Formula	Symmetry	System	Theory	Result
RuOF3	P212121, No. 19	Mössbauer signal from 99Ru nuclei	DFT (r2SCAN)	Ru IS vs. Ru metal 0.02 mm/s; Ru Mössbauer quadrupole coupling constant e²qQ -0.75 mm/s; principal component of the electric field gradient at the ruthenium site -9.63 ×10²¹ V/m²; Ru quadrupolar asymmetry parameter η_Q 0.79
Sc3RuIr2Ge3	Amm2, No. 38	Mössbauer signal from 99Ru nuclei	DFT (r2SCAN)	Ru IS vs. Ru metal -0.39 mm/s; Ru Mössbauer quadrupole coupling constant e²qQ 0.58 mm/s; principal component of the electric field gradient at the ruthenium site 7.49 ×10²¹ V/m²; Ru quadrupolar asymmetry parameter η_Q 0.27
Ni3RuPt	P-1, No. 2	Mössbauer signal from 99Ru nuclei	DFT (r2SCAN)	Ru IS vs. Ru metal -0.10 mm/s; Ru Mössbauer quadrupole coupling constant e²qQ 0.26 mm/s; principal component of the electric field gradient at the ruthenium site 3.32 ×10²¹ V/m²; Ru quadrupolar asymmetry parameter η_Q 0.50
Pr3RuI3	P21/m, No. 11	Mössbauer signal from 99Ru nuclei	r2SCAN+rVV10	Ru IS vs. Ru metal 0.44 mm/s